Q: What does HSE12s give for Cd incorporated on the Mg sublattice (CdMg) in Ag₅CaMg (I4̄m2) (1 out of 4)?
A: The electronic density of states near the Fermi level (within about 0.4 eV) is 0.303 states/eV per atom.

Task: estimate the r2SCAN with spin–orbit coupling result for α-MoSi₂ (I4/mmm) (remark: The undoped crystal's own electrons and holes change the coefficient by 10 μV/K or more up to 10²¹ per cm³ at 300 K, up to 10²¹ at 600 K and up to 10²¹ at 900 K, and the second set's often at heavier doping and lower temperature too. Those values hang on the overlap, and on giving electrons and holes the same relaxation time. HSE06 gives these bands no gap).
Answer: intrinsic a-axis conductivity per unit relaxation time (σa/τ) at room temperature 93 ×10¹⁸ per Ω m s, intrinsic a-axis conductivity per unit relaxation time (σa/τ) at T = 600 K 93 ×10¹⁸ per Ω m s, intrinsic a-axis conductivity per unit relaxation time (σa/τ) at T = 900 K 94 ×10¹⁸ per Ω m s, intrinsic σ/τ along c at room temperature 140 ×10¹⁸ per Ω m s, intrinsic σ/τ along c at 600 K 140 ×10¹⁸ per Ω m s and intrinsic σ/τ along c at 900 K 140 ×10¹⁸ per Ω m s

Q: What does r2SCAN meta-GGA give for Bi₂IrRhZr₂ (Pm)?
A: The volume is 22 Å^3/atom.

Task: estimate the HSE06 hybrid DFT result for InCuS2 (P3m1).
Answer: lowest zone-center optical phonon frequency (negative if imaginary) 73.21 cm-1

Task: estimate the r2SCAN meta-GGA result for PtTa₂V (P4₂/mmc).
Answer: density of states at the Fermi level 0.72 per eV per atom

Q: What does HSE06 hybrid DFT give for Li₂O₄Rb₂Th (C2/m) (+2.25% equibiaxial strain in (010))?
A: The calculated direct gap Eg,dir is 4.876 eV.

Task: estimate the r2SCAN meta-GGA result for Ga₂LaNi₄Zr (P6̄m2).
Answer: shear modulus G 34.8 GPa, Young's modulus of elasticity 94.9 GPa, Poisson ratio (ν) 0.36, density 7.78 g/cm^3, incompressibility K 114 GPa and universal anisotropy index (5G_V/GR + KV/KR − 6) 0.37

Task: estimate the HSE06 hybrid DFT result for Bi₂O₂Se₃Sr₂ (C2/m).
Answer: optical permittivity ε_opt 8.24, refractive index (RI) 2.87, double refraction 1.091, electronic zero-frequency reflectivity R(0) 0.234 and electronic polarizability 37.7 Å³ per formula unit

Q: What does r2SCAN+U give for KLuNiO₃ (Cmcm)?
A: The electron effective mass m* is 8.00 m_0.

Q: What does HSE12s give for Ni₂RhSc₃ (P4/mmm)?
A: The electronic density of states near the Fermi level (within about 0.2 eV) is 0.450 states/eV per atom.

Q: What does HSE06 hybrid DFT give for AgSc₂Zn (Cmcm)?
A: The electronic density of states near the Fermi level (within about 0.2 eV) is 0.459 states/eV per atom.

Q: What does r2SCAN+rVV10 give for AlCa₄N (Cmcm)?
A: The Vzz(Al) is -1.07 ×10²¹ V/m², the Al-site field-gradient asymmetry parameter is 0.58, the magnitude of the Al quadrupole coupling constant is 3.78 MHz, the maximum aluminum nuclear quadrupole resonance (NQR) frequency is 1.07 MHz, the Vzz(N) is 1.49 ×10²¹ V/m² and the N-site field-gradient asymmetry parameter is 0.56.

Q: What does r2SCAN meta-GGA give for Cs₂HfMo₃O₁₂ (C2/c)?
A: The elastic stiffness C11 is 36.6 GPa, the elastic stiffness C12 is 8.7 GPa, the elastic stiffness C13 is 24.3 GPa, the elastic stiffness C22 is 31.5 GPa, the elastic stiffness C23 is 22.1 GPa and the elastic stiffness C33 is 76.6 GPa.

Task: estimate the r2SCAN meta-GGA result for BaCoCu₂Se₄ (Ama2).
Answer: Ba RMS displacement per axis at 298 K 0.123 angstrom, Cu RMS displacement per axis at 298 K 0.123 angstrom, Co RMS displacement per axis at 298 K 0.109 angstrom and Se RMS displacement per axis at 298 K 0.118 angstrom

Q: What does HISS give for a (110)-oriented surface of Mo₃NbTa₂ (P4/mmm) (9.0 Å thick film) (remark: doubtful: it includes the strain energy of another functional's geometry)?
A: The E_surf is 3.1 J m⁻².

Task: estimate the r2SCAN meta-GGA result for GaTcTi (I4mm).
Answer: 3d orbital population per Ti atom (occupied states) 2.8, occupied Ti 3d band center relative to the valence band maximum -2.01 eV, 4d orbital population per Tc atom (occupied states) 6.3, occupied Tc 4d band center relative to the valence band maximum -2.13 eV, 4s orbital population per Ga atom (occupied states) 1.1 and occupied Ga 4s band center relative to the valence band maximum -7.17 eV

Q: What does r2SCAN meta-GGA give for GaMg₂Pt (P6₃/mmc)?
A: The 5d orbital population per Pt atom (occupied states) is 9.2, the EF-referenced center of mass of the occupied Pt 5d partial DOS is -3.73 eV, the 4s orbital population per Ga atom (occupied states) is 1.5, the EF-referenced center of mass of the occupied Ga 4s partial DOS is -6.68 eV, the 4p orbital population per Ga atom (occupied states) is 3.0 and the EF-referenced center of mass of the occupied Ga 4p partial DOS is -3.06 eV.

Task: estimate the r2SCAN meta-GGA result for the (001) surface of MgCuAl2 (Cmcm) (ending in half a plane of MgCu over Al).
Answer: E_surf 1.4 J m⁻²

Task: estimate the r2SCAN meta-GGA result for NiRhB (C2/m).
Answer: interband contribution to ε2 at 0.5 eV 75, interband contribution to ε2 at 0.75 eV 73, interband contribution to ε2 at 1 eV 54, interband contribution to ε2 at 1.25 eV 36, interband contribution to ε2 at 1.5 eV 24 and interband contribution to ε2 at 2 eV 17

Q: What does r2SCAN meta-GGA give for Fe₂TaTi₃ (P4/mmm)?
A: The average Bader charge of Ti is 1.16 e, the average Bader charge of Ta is -0.78 e and the average Bader charge of Fe is -1.36 e.

Q: What does r2SCAN meta-GGA give for NiSb₂U (P4/nmm)?
A: The Vzz(Ni) is 1.30 ×10²¹ V/m², the Ni-site field-gradient asymmetry parameter is 0.00, the magnitude of the Ni quadrupole coupling constant is 5.09 MHz and the maximum nickel nuclear quadrupole resonance (NQR) frequency is 2.54 MHz.

Task: estimate the r2SCAN+rVV10 result for Fe₂TaTe₃ (P2₁/m) (temp. 600 K).
Answer: median speed of the phonons responsible for heat conduction along the hardest heat-flow direction 1.0 km s⁻¹ and median lifetime of phonons carrying heat along the worst-conducting direction 32 ps

Task: estimate the r2SCAN meta-GGA result for Ag₂BaGeSSe₃ (Cm) (-0.75% equibiaxial strain in (010)).
Answer: volume 26 Å^3/atom

Task: estimate the r2SCAN meta-GGA result for HfH2Po (R3m).
Answer: volume 15 Å^3/atom